Hf3C2O [C2/m], interstitial N by DFT (r2SCAN) (remark: with one O atom pushed out of its site) => excess volume of the cell with one added N atom over the pristine cell 10.6 Å3
NiAs-type NiS, N interstitial defect by DFT (r2SCAN) => excess volume of the cell with one added N atom over the pristine cell 9.3 Å3, change in total magnetic moment of the cell on adding one N atom 0.93 μB